DFT results

Calculations on HfVIr (space group #74) with r²SCAN yield a compression modulus of 227 GPa.
Calculations on the (101) surface of CoGa3 (space group P42/mnm) (no spin) with r²SCAN yield a γ$_{surf}$ of 1.20 J m⁻².